Computed values

At the PBEsol level, the (001) surface of IrInO4 (space group P21/c) (13.1 Å film) shows a γ$_{surf}$ of 1.45 J/m^2.
At the r²SCAN+rVV10 level, the (1 1 0) facet of chalcopyrite BeSnP$_2$ shows a γ$_{surf}$ of 1.15 J/m^2.
According to r²SCAN, the (0 1 0) facet of Bi$_5$Fe$_2$O$_{12}$ (space group C2/m) has a γ$_{surf}$ of 0.34 J/m^2.
According to r²SCAN, the (1 0 1) facet of Hf$_2$Pd (space group I4/mcm) has a γ$_{surf}$ of 1.93 J/m^2.
According to r²SCAN+rVV10, the (2 0 1) facet of TlSn$_3$Te$_4$ (space group Cmmm) has a γ$_{surf}$ of 0.32 J/m^2.
According to r²SCAN, the (1 2 1) facet of CaAg$_4$ (space group I4/m) (terminated by CaAg$_4$ over CaAg$_4$) has a γ$_{surf}$ of 0.78 J/m^2.
According to r²SCAN, the (0 0 1) facet of Hf$_2$Zr$_2$N$_3$ (space group C2/m) has a γ$_{surf}$ of 2.04 J/m^2.
At the r²SCAN+rVV10 level, the (1 0 1) facet of BiOF$_2$ (space group P$\bar{1}$) shows a γ$_{surf}$ of 0.34 J/m^2.
At the BEEF-vdW level, the (0 0 1) facet of Na$_2$Li$_2$HfO$_4$ (space group C2/m) (18.4 Å thick film) (remark: doubtful: it includes the strain energy of another functional's geometry) shows a γ$_{surf}$ of 0.49 J/m^2.
At the r²SCAN+rVV10 level, the (1 0 1) facet of ZnAl$_2$Te$_4$ (space group I$\bar{4}$) shows a γ$_{surf}$ of 0.59 J/m^2.
At the PBEsol level, the (001) surface of Sc4TiN5 (space group I4/m) shows a γ$_{surf}$ of 1.34 J/m^2.
At the r²SCAN level, the (1 1 2) facet of Cs$_2$TiS$_3$ (space group Cmcm) shows a γ$_{surf}$ of 0.22 J/m^2.
At the LDA level, the (1 0 0) facet of MgInAl (space group P4/nmm) (7.7 Å thick film) (remark: doubtful: it includes the strain energy of another functional's geometry) shows a γ$_{surf}$ of 0.74 J/m^2.
At the r²SCAN level, the (1 0 0) facet of K$_3$LiGe$_4$ (space group Pnma) (remark: perhaps lowered by a distortion) shows a γ$_{surf}$ of 0.39 J/m^2.
According to r²SCAN, the (01$\bar{1}$2) facet of Pt$_3$InSn (space group R$\bar{3}$m) has a γ$_{surf}$ of 1.12 J/m^2.
At the r²SCAN level, the (0 1 0) facet of Y$_4$Fe$_3$Al$_{16}$ (space group Pm) shows a γ$_{surf}$ of 1.43 J/m^2.